La8In3 (C2/m)
functional: r²SCAN
mean Bader charge (La): 0.58 e
mean Bader charge (In): -1.55 e